We ran r²SCAN and HSE06 on SrTiIrO6 (P312) and found that its maximum longitudinal piezoelectric coefficient e_33* is 0.55 C m⁻², its maximum longitudinal piezoelectric coefficient d_33* is 5.4 pC/N, its highest shear-mode piezoelectric charge coefficient is 10.8 pC/N, its hydrostatic piezoelectric strain coefficient (magnitude) is 0.0 pC/N, its max. longitudinal piezo voltage constant g is 16.9 mV m/N and its largest electromechanical coupling k_t² is 0.5 %.
When a nanosheet of Te₂As₂S (No. 2) (1-layer) is calculated with HSE06+D3(BJ), the conduction band minimum below the vacuum level is 4.7 eV.
We ran DFT (r2SCAN) on ordered Mg₀.₂₅Zn₁.₇₅Ga₃ (No. 148) and found that its PDOS(E_F) of zinc 3d orbitals per eV per atom of Zn is 0.012, its PDOS(E_F) of gallium 4s orbitals per eV per atom of Ga is 0.11 and its PDOS(E_F) of gallium 4p orbitals per eV per atom of Ga is 0.32.
We ran r²SCAN+rVV10 on Ga4SnSe7 (Pc) and found that its r2SCAN Boltzmann-transport lattice thermal conductivity κ_l along the best-conducting direction at 300 K is 0.88 W/m·K.
When ZrSiP₂ (No. 6) is calculated with DFT (r2SCAN), the bulk modulus B is 120 GPa.
We ran r²SCAN+rVV10 on Au(111)/phosphorene monolayer and found that its ideal work of separation (unrelaxed) is 0.895 J m⁻², its monolayer–substrate separation is 2.636 Å, its work function Φ of the contact is 5.268 eV and its sheet-induced vacuum level shift is -0.531 eV.
When MnFe₂B(100) surface (No. 82) (8.3-Å-thick slab) is calculated with DFT (PBEsol) (remark: doubtful), the work function Φ is 4.7 eV.
When the (10-3) surface of HfSe2S (P21/m) is calculated with r²SCAN+rVV10 (remark: perhaps lowered by a distortion), the specific surface energy is 0.3 J m⁻².